According to r2SCAN, cubic magnesium germanide (Mg2Ge) has a mean linear thermal expansion coefficient at 300 K of 14.30 10⁻⁶/K, a mean Grüneisen parameter at 300 K of 1.359, a heat capacity at constant pressure at 300 K of 70.20 J/(mol K) and an entropy at 298.15 K of 86.16 J/(mol K). Measurements on it find a linear thermal expansion coefficient of 15 10⁻⁶/K (300 K), a Grüneisen parameter of 1.38 (high-temperature value, thermal expansion), a heat capacity of 16.62 cal/(mol K) (298 K) and a standard entropy of 20.67 cal/(mol K) (298 K).
According to r2SCAN, Y5Zn2In (I4/mcm) has an energy above hull of 13 meV/atom, a cohesive energy of 3.62 eV/atom, a states at Fermi level of 0.91 per eV per atom, an unenhanced Sommerfeld coefficient of 17.12 mJ/(mol K²) and a density of 5.37 g/cm³.
At the r2SCAN level, CaMgCu$_{2}$ (Pnma) shows an energy above hull of 52 meV/atom, a cohesive energy of 2.97 eV/atom, a states at Fermi level of 0.39 per eV per atom, an unenhanced Sommerfeld coefficient of 3.72 mJ/(mol K²) and a density of 4.13 g/cm³.
At the r2SCAN level, Ta$_{5}$VMo$_{4}$ (P4/mmm) shows an energy above hull of 29 meV/atom, a cohesive energy of 6.86 eV/atom, a states at Fermi level of 0.75 per eV per atom, an unenhanced Sommerfeld coefficient of 17.7 mJ/(mol K²), a density of 13.41 g/cm³ and a formation energy with spin-orbit coupling of -0.166 eV/atom.